DFT results

When Zr5Si3 (space group I4/mcm) is calculated with r²SCAN, the bulk modulus is 133 GPa.
We ran r²SCAN on Y2CoRuSi2 (space group P-4m2) and found that its bulk modulus is 109 GPa.